First-principles data

| Compound | Symmetry | Theory | Remark | Result |
|---|---|---|---|---|
| Cu2MgHfO4 | P2/m | DFT-r2SCAN | - | D_calc 6.58 g/cm3; energy relative to the most stable decomposition products 62 meV atom⁻¹; E_coh per atom 5.71 eV atom⁻¹ |
| amorphous Ge48Se52 | - | r2SCAN+rVV10 | a learned potential made the glass | material density 4.746 g/cm3; tensile modulus 29.444 GPa; average coordination number 2.957; mean bond length ⟨d⟩ 2.491 Å; per-atom formation energy -0.134 eV atom⁻¹ |
| a-(SiO2)0.62(GeO2)0.29(CaO)0.09 | - | r2SCAN+rVV10 | a learned potential made the glass | material density 2.798 g/cm3; tensile modulus 59.225 GPa; mean coordination of the cations 4.195; mean bond length ⟨d⟩ 1.756 Å; per-atom formation energy -2.628 eV atom⁻¹ |
| Hg2Sn2SbP3 | C2 | r2SCAN+rVV10 | - | D_calc 6.51 g/cm3; energy relative to the most stable decomposition products 71 meV atom⁻¹; E_coh per atom 2.70 eV atom⁻¹; density of states at the Fermi level 0.00 per eV per atom |